1. GaNb2Te4 [P21/c]: r2SCAN+rVV10 formation energy relative to the convex hull 0.0 meV per atom, cohesive energy 4.36 eV/atom, DOS at the Fermi level 0.41 per eV per atom, bare electronic specific heat coefficient γ 6.72 mJ/(mol K²), mass density 6.87 g/cm3, formation energy with SOC -0.551 eV/atom